DFT results

NaBiC2O6 [No. 148] by r2SCAN meta-GGA -> magnetic moment 0.00 μB/formula unit
olivine-type sodium lutetium germanate by r2SCAN0 -> total spin moment 0.00 μB per formula unit
RbTlS [P63/mmc] by r2SCAN+rVV10 -> net moment per formula unit 0.00 μB
PbAuCa [No. 216] by r2SCAN meta-GGA -> total spin moment per formula unit 0.00 μB